First-principles data

SrGaSi (P-6m2) by DFT-r2SCAN => states at the Fermi level per eV per atom of its element (Sr 4d) 0.49, states at the Fermi level per eV per atom of its element (Ga 4s) 0.025, states at the Fermi level per eV per atom of its element (Ga 4p) 0.23, states at the Fermi level per eV per atom of its element (Si 3p) 0.16
monoclinic strontium protactinium plutonium arsenide (Sr3Pa2PuAs6) (C2/m) by r2SCAN+rVV10 => states at the Fermi level per eV per atom of its element (As 4p) 0.024
cubic titanium vanadium carbide (Ti3V3C) (Fd-3m) by DFT-r2SCAN => states at the Fermi level per eV per atom of its element (Ti 3d) 0.84, states at the Fermi level per eV per atom of its element (V 3d) 1.09, states at the Fermi level per eV per atom of its element (C 2p) 0.14
orthorhombic Y4AsSe3 (Cmmm) by DFT-r2SCAN => states at the Fermi level per eV per atom of its element (Y 4d) 0.71, states at the Fermi level per eV per atom of its element (As 4s) 0.005, states at the Fermi level per eV per atom of its element (As 4p) 0.062, states at the Fermi level per eV per atom of its element (Se 4p) 0.073
ScZrRuCu (P4mm) by DFT-r2SCAN => states at the Fermi level per eV per atom of its element (Sc 3d) 0.63, states at the Fermi level per eV per atom of its element (Zr 4d) 0.95, states at the Fermi level per eV per atom of its element (Ru 4d) 0.31, states at the Fermi level per eV per atom of its element (Cu 3d) 0.17
orthorhombic intermetallic VWIr2 (Cmmm) by DFT-r2SCAN => states at the Fermi level per eV per atom of its element (V 3d) 1.14, states at the Fermi level per eV per atom of its element (W 5d) 0.63, states at the Fermi level per eV per atom of its element (Ir 5d) 0.44
cubic intermetallic ScIrPtSn (F-43m) by DFT-r2SCAN => states at the Fermi level per eV per atom of its element (Sc 3d) 0.37, states at the Fermi level per eV per atom of its element (Ir 5d) 0.83, states at the Fermi level per eV per atom of its element (Pt 5d) 0.42, states at the Fermi level per eV per atom of its element (Sn 5s) 0.098, states at the Fermi level per eV per atom of its element (Sn 5p) 0.34
hexagonal intermetallic CaPd3Al2 (P6/mmm) by DFT-r2SCAN => states at the Fermi level per eV per atom of its element (Ca 3d) 0.14, states at the Fermi level per eV per atom of its element (Pd 4d) 0.11, states at the Fermi level per eV per atom of its element (Al 3p) 0.31
Ca5Pd4 (Pnma) by DFT-r2SCAN => states at the Fermi level per eV per atom of its element (Ca 3d) 0.30, states at the Fermi level per eV per atom of its element (Pd 4d) 0.075
CaLaNi4 (F-43m) by DFT-r2SCAN => states at the Fermi level per eV per atom of its element (Ca 3d) 0.21, states at the Fermi level per eV per atom of its element (La 5d) 0.55, states at the Fermi level per eV per atom of its element (La 4f) 0.058, states at the Fermi level per eV per atom of its element (Ni 3d) 0.92
orthorhombic strontium copper silver nitride (Sr4CuAgN2) (Amm2) by DFT-r2SCAN => states at the Fermi level per eV per atom of its element (Sr 4d) 0.077, states at the Fermi level per eV per atom of its element (Cu 3d) 0.013, states at the Fermi level per eV per atom of its element (Ag 4d) 0.006, states at the Fermi level per eV per atom of its element (N 2p) 0.067
AgAu2Zn6 (C2/m) by DFT-r2SCAN => states at the Fermi level per eV per atom of its element (Ag 4d) 0.031, states at the Fermi level per eV per atom of its element (Au 5d) 0.049, states at the Fermi level per eV per atom of its element (Zn 3d) 0.005
tetragonal barium palladium oxide (Ba2PdO4) (I4/mmm) by DFT-r2SCAN => states at the Fermi level per eV per atom of its element (Ba 5d) 0.049, states at the Fermi level per eV per atom of its element (Pd 4d) 1.32, states at the Fermi level per eV per atom of its element (O 2p) 0.50
tetragonal intermetallic Sr2SnBi4 (P-4m2) by r2SCAN+rVV10 => states at the Fermi level per eV per atom of its element (Sr 4d) 0.25, states at the Fermi level per eV per atom of its element (Sn 5s) 0.025, states at the Fermi level per eV per atom of its element (Sn 5p) 0.052, states at the Fermi level per eV per atom of its element (Bi 6s) 0.019, states at the Fermi level per eV per atom of its element (Bi 6p) 0.32
monoclinic intermetallic Ba3In7Ga4 (C2/m) by DFT-r2SCAN => states at the Fermi level per eV per atom of its element (Ba 5d) 0.41, states at the Fermi level per eV per atom of its element (In 5s) 0.094, states at the Fermi level per eV per atom of its element (In 5p) 0.28, states at the Fermi level per eV per atom of its element (Ga 4s) 0.061, states at the Fermi level per eV per atom of its element (Ga 4p) 0.29
Sc4Pd7Si2 (Pbam) by DFT-r2SCAN => states at the Fermi level per eV per atom of its element (Sc 3d) 0.59, states at the Fermi level per eV per atom of its element (Pd 4d) 0.16, states at the Fermi level per eV per atom of its element (Si 3p) 0.43
rhombohedral calcium yttrium selenide (CaY4Se5) (R-3m) by DFT-r2SCAN => states at the Fermi level per eV per atom of its element (Ca 3d) 0.19, states at the Fermi level per eV per atom of its element (Y 4d) 0.73, states at the Fermi level per eV per atom of its element (Se 4p) 0.058
monoclinic titanium niobium silicide (Ti2Nb3Si4) (P2_1/c) by DFT-r2SCAN => states at the Fermi level per eV per atom of its element (Ti 3d) 0.71, states at the Fermi level per eV per atom of its element (Nb 4d) 0.49, states at the Fermi level per eV per atom of its element (Si 3p) 0.070
orthorhombic intermetallic Hf3IrGa3 (Cmcm) by DFT-r2SCAN => states at the Fermi level per eV per atom of its element (Hf 5d) 0.78, states at the Fermi level per eV per atom of its element (Ir 5d) 0.48, states at the Fermi level per eV per atom of its element (Ga 4s) 0.015, states at the Fermi level per eV per atom of its element (Ga 4p) 0.18
HfAsTe (Immm) by DFT-r2SCAN => states at the Fermi level per eV per atom of its element (Hf 5d) 0.13, states at the Fermi level per eV per atom of its element (As 4s) 0.007, states at the Fermi level per eV per atom of its element (As 4p) 0.086, states at the Fermi level per eV per atom of its element (Te 5s) 0.001, states at the Fermi level per eV per atom of its element (Te 5p) 0.13
monoclinic intermetallic La8IrAg2 (C2/m) by DFT-r2SCAN => states at the Fermi level per eV per atom of its element (La 5d) 1.06, states at the Fermi level per eV per atom of its element (La 4f) 0.11, states at the Fermi level per eV per atom of its element (Ir 5d) 0.23, states at the Fermi level per eV per atom of its element (Ag 4d) 0.060
orthorhombic intermetallic V3FeCo4 (Amm2) by DFT-r2SCAN => states at the Fermi level per eV per atom of its element (V 3d) 0.81, states at the Fermi level per eV per atom of its element (Fe 3d) 0.42, states at the Fermi level per eV per atom of its element (Co 3d) 0.33
tetragonal vanadium arsenide (V3As2) (P4/m) by DFT-r2SCAN => states at the Fermi level per eV per atom of its element (V 3d) 0.63, states at the Fermi level per eV per atom of its element (As 4s) 0.006, states at the Fermi level per eV per atom of its element (As 4p) 0.093
tetragonal intermetallic SrAl2Sn2 (I4/mmm) by DFT-r2SCAN => states at the Fermi level per eV per atom of its element (Sr 4d) 0.18, states at the Fermi level per eV per atom of its element (Al 3p) 0.25, states at the Fermi level per eV per atom of its element (Sn 5s) 0.063, states at the Fermi level per eV per atom of its element (Sn 5p) 0.32
rhombohedral intermetallic TaMo2Fe9 (R-3m) by DFT-r2SCAN => states at the Fermi level per eV per atom of its element (Ta 5d) 0.99, states at the Fermi level per eV per atom of its element (Mo 4d) 1.13, states at the Fermi level per eV per atom of its element (Fe 3d) 0.59
hexagonal titanium gold zinc nitride (Ti4AuZnN2) (P-6m2) by DFT-r2SCAN => states at the Fermi level per eV per atom of its element (Ti 3d) 0.62, states at the Fermi level per eV per atom of its element (Au 5d) 0.076, states at the Fermi level per eV per atom of its element (Zn 3d) 0.020, states at the Fermi level per eV per atom of its element (N 2p) 0.034
Ba2MgIn (Cmcm) by DFT-r2SCAN => states at the Fermi level per eV per atom of its element (Ba 5d) 0.75, states at the Fermi level per eV per atom of its element (In 5s) 0.023, states at the Fermi level per eV per atom of its element (In 5p) 0.46
hexagonal intermetallic Y6IrBi2 (P-62m) by r2SCAN+rVV10 => states at the Fermi level per eV per atom of its element (Y 4d) 0.54, states at the Fermi level per eV per atom of its element (Ir 5d) 0.19, states at the Fermi level per eV per atom of its element (Bi 6s) 0.009, states at the Fermi level per eV per atom of its element (Bi 6p) 0.071
cubic intermetallic Zr2FeIr (Fm-3m) by DFT-r2SCAN => states at the Fermi level per eV per atom of its element (Zr 4d) 0.43, states at the Fermi level per eV per atom of its element (Fe 3d) 0.31, states at the Fermi level per eV per atom of its element (Ir 5d) 0.21
tetragonal intermetallic Pd9InAl2 (P4/mmm) by DFT-r2SCAN => states at the Fermi level per eV per atom of its element (Pd 4d) 0.76, states at the Fermi level per eV per atom of its element (In 5s) 0.16, states at the Fermi level per eV per atom of its element (In 5p) 0.15, states at the Fermi level per eV per atom of its element (Al 3p) 0.13
hexagonal intermetallic YCu3Al2 (P6/mmm) by DFT-r2SCAN => states at the Fermi level per eV per atom of its element (Y 4d) 0.90, states at the Fermi level per eV per atom of its element (Cu 3d) 0.11, states at the Fermi level per eV per atom of its element (Al 3p) 0.42
orthorhombic barium thallium oxide (Ba7Tl3O2) (Cmmm) by DFT-r2SCAN => states at the Fermi level per eV per atom of its element (Ba 5d) 0.41, states at the Fermi level per eV per atom of its element (Tl 6s) 0.015, states at the Fermi level per eV per atom of its element (Tl 6p) 1.00, states at the Fermi level per eV per atom of its element (O 2p) 0.011